Crystal  Symmetry  Theory  Remark  Electronic permittivity  Ionic permittivity  Refractive index  Birefringence  Reflectance below the gap  Electronic polarisability [Å³ per formula unit]
Rb₃Er(PO₄)₂  No. 164  r2SCAN  has imaginary modes  2.65  8.20  1.63  0.033  0.057  19.0